Task: estimate the r2SCAN result for PtBS3 in R-3.
Answer: net magnetic moment per formula unit 0.00 μB

Q: What does v2-sregTM give for Eu3InO in Pm-3m (remark: other calculations of this phase find no net moment)?
A: The net magnetic moment is 20.99 μB per formula unit.

Q: What does HSE06 give for CdMn2ZnS4 in Pm (remark: not the ground state)?
A: The total magnetic moment is 10.0 μB per formula unit.

Q: What does r2SCAN+U give for Mn2V3O8 in C2/m?
A: The total magnetic moment is 0.00 μB/formula unit.

Task: estimate the r2SCAN result for LaHfNbO5 in P42/m.
Answer: net moment 0.00 μB/formula unit

Task: estimate the r2SCAN result for Y2CuO4 in I4/mmm.
Answer: total magnetic moment per formula unit 0.00 μB

Task: estimate the r2SCAN+rVV10 result for YSBr in Pmmn.
Answer: net moment 0.00 μB/formula unit

Task: estimate the PBEsol result for Cr3Te4 in C2/m.
Answer: net moment 10.01 μB per formula unit

Q: What does r2SCAN+D4 give for Bi2Sb2Se3 in R-3m?
A: The net magnetic moment per formula unit is 0.00 μB.

Task: estimate the r2SCAN result for Ti10Mn8FeRu in I4/mmm (remark: doubtful; another spin order may be lower).
Answer: total magnetic moment per formula unit 6.82 μB

Q: What does r2SCAN give for Ba3IrO6 in I4/m (remark: the magnetic order is undecided)?
A: The magnetic moment is 0.00 μB/formula unit.

Q: What does r2SCAN give for V3Ni4As4 in Pm?
A: The total spin moment is 1.57 μB per formula unit.

Task: estimate the r2SCAN result for Ba4HfSnRu2O12 in R-3m (remark: another spin order may be lower).
Answer: total spin moment 4.00 μB/formula unit

Task: estimate the AM05 result for Ru3Al in Fm-3m (remark: another spin order may be lower).
Answer: total magnetic moment per formula unit 1.28 μB

Q: What does r2SCAN give for KZnH3 in Pnma?
A: The net moment is 0.00 μB per formula unit.

Q: What does LDA give for LaRuCrSi2 in I-4m2 (remark: another spin order may be lower)?
A: The net moment is 1.88 μB per formula unit.

Q: What does PW91 give for MoMn in Cmmm (remark: another spin order may be lower)?
A: The total spin moment is 1.32 μB/formula unit.

Q: What does r2SCAN give for Ni3S2 in Cmcm?
A: The magnetic moment per formula unit is 0.00 μB.

Q: What does PBE give for BaGa2As2 in R-3m?
A: The net moment is 0.00 μB per formula unit.

Task: estimate the r2SCAN result for CsRbMn2F10 in Pmc21 (remark: another spin order may be lower).
Answer: net magnetic moment 6.01 μB per formula unit

Q: What does optB88-vdW give for Mn3Ge in I4/mmm?
A: The net magnetic moment is 0.91 μB per formula unit.

Q: What does r2SCAN give for Sr2GdPd4As4 in Pmmm?
A: The total magnetic moment is 7.2 μB/formula unit.

Task: estimate the LDA result for MnCuGa in P63/mmc (remark: other calculations of this phase find no net moment).
Answer: total spin moment 2.61 μB per formula unit

Q: What does r2SCAN give for SrCo2Al9 in Cmc21?
A: The magnetic moment is 0.00 μB per formula unit.

Q: What does r2SCAN give for FeSi64 in P-43m?
A: The total spin moment is 0.00 μB per formula unit.

Task: estimate the PBE result for SiB13N in R3m.
Answer: net moment 0.00 μB/formula unit

Q: What does r2SCAN+rVV10 give for Ta2GeTe in P-6m2?
A: The total spin moment is 0.00 μB per formula unit.

Q: What does r2SCAN give for ZrMoGe in Pnma?
A: The net moment is 0.00 μB per formula unit.

Q: What does PBEsol+SOC give for Cs2MgMnF6 in P4/mmm (remark: other calculations of this phase find no net moment)?
A: The total magnetic moment is 5.00 μB per formula unit.

Q: What does r2SCAN give for PtRh2O4 in I41/amd?
A: The total magnetic moment is 0.00 μB per formula unit.

Task: estimate the r2SCAN result for HfNb3Ga2C2 in P3m1.
Answer: net magnetic moment per formula unit 0.00 μB

Q: What does optB86b-vdW give for BaNiS2 in P4/nmm?
A: The total spin moment per formula unit is 0.00 μB.